(110) tetragonal Ca<sub>2</sub>Sn<sub>2</sub>AsP surface (space group P4mm), 11.8-Å-thick slab
functional: GGA-PBEsol
surface energy σ: 0.49 J/m^2

(100) zirconium nickel tin half-Heusler surface, NM calculation
functional: r²SCAN
surface energy σ: 1.97 J/m^2

(100) tetragonal Cs<sub>2</sub>MoOCl<sub>5</sub> surface (space group I4mm), 7.2-Å-thick slab
functional: MACE-MPA-0 (machine-learned potential)
surface energy σ: 0.06 J/m^2

Sc3IrO (space group Cmcm), (130) surface
functional: r²SCAN+rVV10
surface energy σ: 1.49 J/m^2

(010) monoclinic scandium cobalt titanium silicide ScCoTiSi<sub>2</sub> surface (space group C2/m), 3.9-Å-thick slab
functional: GGA-PBEsol
surface energy σ: 2.29 J/m^2

BiRu2O7 (space group I212121), (010) surface
functional: r²SCAN
remark: perhaps lowered by a distortion
surface energy σ: 0.39 J/m^2

(110) tetragonal intermetallic TaPd surface (space group P4/nmm), 7.0-Å-thick slab
functional: MACE-MPA-0 (machine-learned potential)
surface energy σ: 1.93 J/m^2

AuInI4 (space group P21/m), (001) surface
functional: r²SCAN+rVV10
surface energy σ: 0.10 J/m^2

(20-1) monoclinic thorium tantalum oxide ThTa<sub>2</sub>O<sub>7</sub> surface (space group C2/m)
functional: r²SCAN
surface energy σ: 0.92 J/m^2

(100) orthorhombic germanium selenide surface, Ge termination above Se
functional: r²SCAN+rVV10
surface energy σ: 0.25 J/m^2

(20-21) hexagonal niobium aluminum carbide Nb<sub>3</sub>AlC<sub>2</sub> surface (space group P6<sub>3</sub>/mmc)
functional: r²SCAN
surface energy σ: 2.31 J/m^2

(10-10) hexagonal potassium hafnium hydride K<sub>2</sub>HfH<sub>6</sub> surface (space group P-62m), 16.3-Å-thick slab
functional: revTPSS
remark: doubtful: it includes the strain energy of another functional's geometry
surface energy σ: 0.40 J/m^2

(110) orthorhombic intermetallic YMnAl surface (space group Imma)
functional: r²SCAN
surface energy σ: 1.42 J/m^2

(110) tetragonal magnesium mercury cadmium telluride Mg<sub>2</sub>HgCdTe<sub>4</sub> surface (space group I-4)
functional: r²SCAN+rVV10
surface energy σ: 0.39 J/m^2

(10-14) rhombohedral strontium telluride Sr<sub>2</sub>Te surface (space group R-3m)
functional: r²SCAN+rVV10
surface energy σ: 0.40 J/m^2

rhombohedral B<sub>6</sub>P (boron subphosphide) (space group R-3m), (12-32) surface
functional: r²SCAN
remark: may be polar
surface energy σ: 3.10 J/m^2